DFT results

r2SCAN+rVV10 predicts that C14H12B2O4 (P21/c) has a G-modulus of 14.0 GPa, a modulus of elasticity of 35.1 GPa, a lateral contraction ratio ν of 0.26, a mass per unit volume of 1.45 g/cm³, a bulk modulus (K) of 12.7 GPa and a universal anisotropy factor AU of 15.
DFT-r2SCAN predicts that AlPd₅Ti (P4/mmm, No. 123) has a G-modulus of 72.2 GPa, a modulus of elasticity of 190 GPa, a lateral contraction ratio ν of 0.31, a mass per unit volume of 9.41 g/cm³, a bulk modulus (K) of 169 GPa and a universal anisotropy factor AU of 0.39.
DFT-r2SCAN predicts that Ru₃Sc₂W (Cmmm, No. 65) has a G-modulus of 101 GPa, a modulus of elasticity of 259 GPa, a lateral contraction ratio ν of 0.28, a mass per unit volume of 10.1 g/cm³, a bulk modulus (K) of 194 GPa and a universal anisotropy factor AU of 0.16.
r2SCAN+rVV10 predicts that CoNSr₂ (P4/mmm, No. 123) has a G-modulus of 27.3 GPa, a modulus of elasticity of 70.5 GPa, a lateral contraction ratio ν of 0.29, a mass per unit volume of 4.12 g/cm³, a bulk modulus (K) of 53.3 GPa and a universal anisotropy factor AU of 4.8.
r2SCAN+U gives CaCrO₅P (C2/c, No. 15) a G-modulus of 54.2 GPa, a modulus of elasticity of 143 GPa, a lateral contraction ratio ν of 0.31, a mass per unit volume of 3.76 g/cm³, a bulk modulus (K) of 125 GPa and a universal anisotropy factor AU of 4.0.
DFT-r2SCAN predicts that La2Ir2O (Fd-3m) has a G-modulus of 63 GPa and a modulus of elasticity of 167 GPa.
r2SCAN+rVV10 predicts that HgIn₂Te (R-3m, No. 166) has a G-modulus of 16 GPa and a modulus of elasticity of 42 GPa.
r2SCAN+rVV10 predicts that BaCdS₄Si (Ama2, No. 40) has a G-modulus of 18 GPa and a modulus of elasticity of 47 GPa.